Simulation summary

Q: What does r2SCAN and r2SCAN+rVV10 give for triclinic GaPSe3S in P1?
A: The ε∞ is 6.35, the lattice contribution to the permittivity ε_latt is 2.70, the refraction index is 2.52, the birefringence Δn is 0.097, the sub-bandgap reflectance is 0.186 and the αe is 22.8 Å³ per formula unit.

Q: What does r2SCAN+U and HSE06 give for monoclinic FeTaO4 in C2/m?
A: The ε∞ is 4.47, the lattice contribution to the permittivity ε_latt is 12.1, the refraction index is 2.11, the birefringence Δn is 0.088, the sub-bandgap reflectance is 0.128 and the αe is 9.82 Å³ per formula unit.